{"formula": "Ag2HgSnSe4", "sg": "I-42m", "xc": "SevenNet-l3i5 (machine-learned potential)", "lowest optical phonon at the zone centre (negative if imaginary) [cm⁻¹]": 25.07}
{"formula": "FrAs4O6Br", "sg": "P6/mmm, hexagonal", "xc": "r2SCAN+rVV10", "electrons per atom (filled shells, As 4s)": 1.4, "band centre from the valence band top (filled shells, As 4s) [eV]": -7.40, "electrons per atom (filled shells, As 4p)": 1.7, "band centre from the valence band top (filled shells, As 4p) [eV]": -4.42, "electrons per atom (filled shells, O 2p)": 4.9, "band centre from the valence band top (filled shells, O 2p) [eV]": -3.88}
{"formula": "Rb2SrCdI6", "sg": "R-3, rhombohedral", "xc": "r2SCAN+rVV10", "mean Bader charge (Rb) [e]": 0.85, "mean Bader charge (Sr) [e]": 1.53, "mean Bader charge (Cd) [e]": 0.94, "mean Bader charge (I) [e]": -0.70}
{"formula": "NbCoAs", "sg": "Pnma, orthorhombic", "xc": "r2SCAN", "largest atomic moment [μB]": 0.84, "magnetisation [T]": 0.23, "size of the spin polarisation at Fermi level [%]": 6, "lead of parallel spins over the best other order [meV per magnetic atom]": 23}